DFT results

Pt4AgCuIn2 in P4/mmm by LDA → cell volume 123.5 Å³, number of formula units Z 1, volume per atom 15.44 Å³
cubic AlInYLa in F-43m by rev-vdW-DF2 → cell volume 434.6 Å³, number of formula units Z 4
HAlTeO5 in C2/c by SCAN+rVV10 → cell volume 361.5 Å³, number of atoms in the cell 32
monoclinic AlGa2InSb4 in Cm by PBEsol → cell volume 481.4 Å³, number of atoms in the cell 16